Simulation summary

BiUTe (bismuth uranium telluride) (space group P4/nmm) by r2SCAN+rVV10 → 6s-projected local density of states at the Fermi level per eV per bismuth atom 0.031, 6p-projected local density of states at the Fermi level per eV per bismuth atom 0.24, 6d-projected local density of states at the Fermi level per eV per uranium atom 0.097, 5f-projected local density of states at the Fermi level per eV per uranium atom 1.24, 5s-projected local density of states at the Fermi level per eV per tellurium atom 0.001, 5p-projected local density of states at the Fermi level per eV per tellurium atom 0.053
MgNbZnIn (space group Pmmm) by r2SCAN → 4d-projected local density of states at the Fermi level per eV per niobium atom 0.92, 3d-projected local density of states at the Fermi level per eV per zinc atom 0.009, 5s-projected local density of states at the Fermi level per eV per indium atom 0.003, 5p-projected local density of states at the Fermi level per eV per indium atom 0.16
HfNiRu<sub>2</sub>B (hafnium nickel ruthenium boride) (space group P4/mmm) by r2SCAN → 5d-projected local density of states at the Fermi level per eV per hafnium atom 0.044, 3d-projected local density of states at the Fermi level per eV per nickel atom 0.26, 4d-projected local density of states at the Fermi level per eV per ruthenium atom 0.39, 2p-projected local density of states at the Fermi level per eV per boron atom 0.031
VCoB (space group Pmma) by r2SCAN → 3d-projected local density of states at the Fermi level per eV per vanadium atom 0.77, 3d-projected local density of states at the Fermi level per eV per cobalt atom 0.33, 2p-projected local density of states at the Fermi level per eV per boron atom 0.087
intermetallic NbPdGa (space group I4mm) by r2SCAN → 4d-projected local density of states at the Fermi level per eV per niobium atom 0.59, 4d-projected local density of states at the Fermi level per eV per palladium atom 0.31, 4s-projected local density of states at the Fermi level per eV per gallium atom 0.043, 4p-projected local density of states at the Fermi level per eV per gallium atom 0.14
intermetallic La<sub>5</sub>IrIn<sub>2</sub> (space group Pbam) by r2SCAN → 5d-projected local density of states at the Fermi level per eV per lanthanum atom 0.96, 4f-projected local density of states at the Fermi level per eV per lanthanum atom 0.097, 5d-projected local density of states at the Fermi level per eV per iridium atom 0.17, 5s-projected local density of states at the Fermi level per eV per indium atom 0.014, 5p-projected local density of states at the Fermi level per eV per indium atom 0.66
VRuRhIr (space group Pmmm) by r2SCAN → 3d-projected local density of states at the Fermi level per eV per vanadium atom 0.53, 4d-projected local density of states at the Fermi level per eV per ruthenium atom 1.04, 4d-projected local density of states at the Fermi level per eV per rhodium atom 0.56, 5d-projected local density of states at the Fermi level per eV per iridium atom 0.55
intermetallic ScHf<sub>5</sub>Ir<sub>6</sub> (space group Immm) by r2SCAN → 3d-projected local density of states at the Fermi level per eV per scandium atom 1.01, 5d-projected local density of states at the Fermi level per eV per hafnium atom 0.70, 5d-projected local density of states at the Fermi level per eV per iridium atom 0.35
intermetallic Pt<sub>3</sub>Cu<sub>2</sub>In (space group Cmmm) by r2SCAN → 5d-projected local density of states at the Fermi level per eV per platinum atom 0.30, 3d-projected local density of states at the Fermi level per eV per copper atom 0.18, 5s-projected local density of states at the Fermi level per eV per indium atom 0.052, 5p-projected local density of states at the Fermi level per eV per indium atom 0.21
intermetallic MgTiCoIr (space group F-43m) by r2SCAN → 3d-projected local density of states at the Fermi level per eV per titanium atom 0.41, 3d-projected local density of states at the Fermi level per eV per cobalt atom 0.26, 5d-projected local density of states at the Fermi level per eV per iridium atom 0.16
RhAs4 (space group P21/c) by r2SCAN → 4d-projected local density of states at the Fermi level per eV per rhodium atom 0.29, 4s-projected local density of states at the Fermi level per eV per arsenic atom 0.037, 4p-projected local density of states at the Fermi level per eV per arsenic atom 0.12
Mg6Sn3Bi (space group Cmc21) by r2SCAN → 5s-projected local density of states at the Fermi level per eV per tin atom 0.020, 5p-projected local density of states at the Fermi level per eV per tin atom 0.65, 6s-projected local density of states at the Fermi level per eV per bismuth atom 0.010, 6p-projected local density of states at the Fermi level per eV per bismuth atom 0.83